We ran PET-MAD-S 1.6 (machine-learned potential) on LiYRhBi [F-43m, #216] and found that its volume of the conventional unit cell is 307.4 Å³ and its number of formula units Z is 4.
When Hg4SSeTe2 [I-42m, #121] is calculated with optB88-vdW, the volume of the conventional unit cell is 519.1 Å³ and the number of formula units Z is 2.
We ran PBEsol on Rh2Ni7 [Fmmm, #69] and found that its volume of the conventional unit cell (Z = 4) is 403.9 Å³.
When Th3AlC3 [P4/mmm, #123] is calculated with r2SCAN, the volume of the conventional unit cell is 133.2 Å³ and the number of atoms in the cell is 7.
We ran HSEsol on KMgTlAs2 [I-4m2, #119] and found that its volume of the conventional unit cell is 272.4 Å³ and its number of atoms in the cell is 10.
We ran r2SCAN on Y3BiS6 [P21, #4] and found that its volume of the conventional unit cell (20 atoms) is 481.2 Å³.
When RuIr [Pm-3m] is calculated with revPBE, the volume of the conventional unit cell (2 atoms) is 29.83 Å³.
We ran r2SCAN+rVV10 on LiLuI2Br2 [P2/c, #13] and found that its volume of the conventional unit cell is 391.0 Å³ and its number of formula units Z is 2.
When L12 TiIr3 is calculated with r2SCAN, the volume of the conventional unit cell is 57.12 Å³ and the number of formula units Z is 1.
When K2PbSn2Se4 [C2/m, #12] is calculated with r2SCAN, the volume of the conventional unit cell (18 atoms) is 562.5 Å³.
When HfZr2VN4 [Cmmm] is calculated with PBEsol, the volume of the conventional unit cell is 176.3 Å³ and the number of formula units Z is 2.
When Sb2S2Te [Cm] is calculated with HSE06+D3(BJ), the volume of the conventional unit cell (10 atoms) is 251.5 Å³.
When Co2Pt3 [P4132, #213] is calculated with r2SCAN, the volume of the conventional unit cell is 275.0 Å³ and the number of atoms in the cell is 20.
We ran MACE-MPA-0 (machine-learned potential) on ordered Ta0.5Nb0.5O2 [Pmn21, #31] and found that its volume of the conventional unit cell is 145.9 Å³ and its number of atoms in the cell is 12.
We ran r2SCAN on Y5Ir2 [C2/c, #15] and found that its volume of the conventional unit cell is 739.2 Å³ and its number of atoms in the cell is 28.
When sodium bismuth disulfide [C2, #5] is calculated with HSE06+D3, the volume of the conventional unit cell is 359.4 Å³ and the number of formula units Z is 4.